Computed values

| compound | symmetry | theory | result |
|---|---|---|---|
| andalusite-type Al2GeO5 | - | r²SCAN | 3p orbital population per Al atom (occupied states) 0.7; Al 3p-band center vs. VBM (occupied states) -3.78 eV; 4s orbital population per Ge atom (occupied states) 0.5; Ge 4s-band center vs. VBM (occupied states) -7.57 eV; 4p orbital population per Ge atom (occupied states) 1.0; Ge 4p-band center vs. VBM (occupied states) -4.51 eV |
| B5KO9Pb | P2_1/c | r²SCAN | 2p orbital population per B atom (occupied states) 1.1; B 2p-band center vs. VBM (occupied states) -5.31 eV; 2p orbital population per O atom (occupied states) 4.9; O 2p-band center vs. VBM (occupied states) -3.20 eV |